Computed values

| Formula | Space group | Method | Volume-normalised absorption cross-section of a small spherical particle in water over 400–700 nm [μm²/μm³] | Volume-normalised absorption cross-section of a small spherical particle in water over 700–1350 nm [μm²/μm³] |
|---|---|---|---|---|
| NiPd4 | R-3m | r2SCAN | 15 | 3.1 |
| BaSc2As2O | P4/mmm | r2SCAN | 8.5 | 5.2 |
| Ba2PdPt | P21/m | r2SCAN | 16 | 6.5 |
| Sr3Ni2Ga9 | Immm | r2SCAN | 16 | 5.6 |
| Ca2Ni3RhSi4 | P-4m2 | r2SCAN | 24 | 5.3 |
| PdPtCu2 | P4/mmm | r2SCAN | 18 | 4.2 |
| CaPdAsO6 | P312 | r2SCAN | 3.7 | 8.3 |
| CuGe2Se4 | P-42m | r2SCAN+rVV10 | 11 | 11 |
| Y7Ir2Se2 | Imm2 | r2SCAN | 18 | 6.6 |
| Sr5Ir2Zn5 | C2/m | r2SCAN | 23 | 8.8 |
| Y2Ir3Zn | R-3m | r2SCAN | 14 | 4.6 |
| La2Mg3Cu2 | C2/m | r2SCAN | 22 | 4.9 |
| Hf4GaBi | I422 | r2SCAN | 13 | 5.4 |
| Pt2As | C2/m | r2SCAN | 13 | 4.1 |
| Sc2Pd9Cu | P4/mmm | r2SCAN | 12 | 6.5 |
| CaAg2TeS4 | Imma | r2SCAN | 12 | 3.2 |
| ZrFe4Ga | F-43m | r2SCAN | 14 | 4.9 |
| Ca2PtAl3 | R-3m | r2SCAN | 29 | 4.3 |
| HoCo2B2 | I4/mmm | r2SCAN | 20 | 6.3 |
| La4CoAu2 | C2/m | r2SCAN | 21 | 5.5 |
| TiPd4Pt3 | Immm | r2SCAN | 10 | 2.5 |
| Pd4BBi | C2/c | r2SCAN | 19 | 4.8 |
| YPdAuIn | F-43m | r2SCAN | 33 | 3.3 |
| Mg4PdAg | P4/mmm | r2SCAN | 15 | 4.3 |